DFT results

Q: What does DFT (PBEsol) give for tetragonal CoFeNb2Zr2 (P42_12)?
A: The conventional cell volume (12 atoms) is 195.0 Å³ and the volume per atom is 16.25 Å³.

Q: What does HSE06+D3 give for monoclinic ScSb3Se4Te2 (Cm)?
A: The conventional cell volume (20 atoms) is 582.5 Å³ and the volume per atom is 29.12 Å³.

Task: estimate the DFT (r2SCAN) result for Ca2Pd2P (Immm).
Answer: conventional cell volume (Z = 2) 200.1 Å³ and volume per atom 20.01 Å³

Q: What does r2SCAN+rVV10 give for tetragonal In2BaGeN4 (I-42m)?
A: The conventional cell volume (16 atoms) is 243.8 Å³ and the volume per atom is 15.24 Å³.

Task: estimate the DFT (PBEsol) result for KRuO3 (R-3).
Answer: conventional cell volume (hexagonal axes, Z = 6) 429.9 Å³

Task: estimate the DFT (r2SCAN) result for orthorhombic NiPd2Fe3 (Imma).
Answer: conventional cell volume (Z = 4) 309.3 Å³

Q: What does DFT (PBEsol) give for Mg3V2Se8 (R-3m)?
A: The conventional cell volume (hexagonal axes) is 965.7 Å³ and the number of atoms in the cell is 39.

Task: estimate the DFT (PBE) result for hauerite (manganese disulphide).
Answer: conventional cell volume (12 atoms) 214.7 Å³

Task: estimate the BLYP result for rhombohedral lanthanum oxide fluoride.
Answer: conventional cell volume (hexagonal axes) 301.2 Å³ and number of formula units Z 6

Q: What does OFR2 give for monoclinic Au2AgTa3 (C2/m)?
A: The conventional cell volume (Z = 2) is 204.0 Å³.

Q: What does optPBE-vdW give for tetragonal SnCuRh2 (I4/mmm)?
A: The conventional cell volume (8 atoms) is 121.4 Å³.

Task: estimate the DFT (PBE) result for MoGe (P6/mmm).
Answer: conventional cell volume (6 atoms) 109.7 Å³

Q: What does DFT (PBEsol) give for rhombohedral ordered Ga0.5Al1.5O3 (R3)?
A: The conventional cell volume (hexagonal axes) is 265.3 Å³ and the number of atoms in the cell is 30.

Task: estimate the PET-MAD-S 1.6 (machine-learned potential) result for monoclinic SnGeSi8C10 (Pm).
Answer: conventional cell volume 221.5 Å³ and number of formula units Z 1

Q: What does SevenNet-l3i5 (machine-learned potential) give for tetragonal CuAuPtFe (I-4m2)?
A: The conventional cell volume is 116.7 Å³ and the number of formula units Z is 2.

Q: What does SevenNet-l3i5 (machine-learned potential) give for hexagonal Ga3Ir2RuSc3 (P-62m)?
A: The conventional cell volume is 149.5 Å³ and the number of atoms in the cell is 9.

Task: estimate the DFT (PBEsol) result for monoclinic HgLi2GeS3Se (Cm).
Answer: conventional cell volume (16 atoms) 350.1 Å³

Task: estimate the MACE-MPA-0 (machine-learned potential) result for WC-type hafnium(III) nitride.
Answer: conventional cell volume 23.80 Å³, number of atoms in the cell 2 and volume per atom 11.90 Å³

Task: estimate the rev-vdW-DF2 result for TaNb2Mo5 (I4/mmm).
Answer: conventional cell volume (Z = 2) 264.0 Å³

Q: What does MACE-MPA-0 (machine-learned potential) give for perovskite NiCaH3?
A: The conventional cell volume (5 atoms) is 44.38 Å³ and the volume per atom is 8.876 Å³.

Q: What does DFT (PBEsol) give for Ti4CN (I-4m2)?
A: The conventional cell volume (12 atoms) is 152.3 Å³.

Q: What does DFT (r2SCAN) give for orthorhombic RuMoHf (Pmma)?
A: The conventional cell volume (Z = 4) is 197.4 Å³ and the volume per atom is 16.45 Å³.

Task: estimate the DFT (PBE) result for cubic CoW7 (Im-3m).
Answer: conventional cell volume (Z = 2) 249.6 Å³

Task: estimate the DFT (PBEsol) result for CdAl4Se7 (C2/c).
Answer: conventional cell volume (Z = 4) 1247 Å³

Task: estimate the r2SCAN+U result for rhombohedral Ni2LaSrO6 (R32).
Answer: conventional cell volume (hexagonal axes, Z = 3) 335.4 Å³

Task: estimate the WC result for cubic CsAlO2 (caesium aluminate) (Fd-3m).
Answer: conventional cell volume 536.0 Å³ and number of atoms in the cell 32

Q: What does r2SCAN+rVV10 give for monoclinic Sn3TiSb5 (C2/m)?
A: The conventional cell volume (144 atoms) is 3804 Å³.

Q: What does DFT (PBEsol) give for stannite Cu2ZnGeS4 (I-42m)?
A: The conventional cell volume (16 atoms) is 289.5 Å³.

Task: estimate the r2SCAN+rVV10 result for orthorhombic SrLiCs2Cl5 (Cmc2_1).
Answer: conventional cell volume (36 atoms) 1164 Å³

Task: estimate the DFT (r2SCAN) result for hexagonal BiIn2Cu6Sb (P-6m2).
Answer: conventional cell volume 179.4 Å³, number of atoms in the cell 10 and volume per atom 17.94 Å³

Q: What does DFT (r2SCAN) give for CsTcH8 (C2/m)?
A: The conventional cell volume is 610.0 Å³ and the number of formula units Z is 4.

Q: What does PBEsol+U give for cubic Ir4ScSr (F-43m)?
A: The conventional cell volume is 420.0 Å³ and the number of atoms in the cell is 24.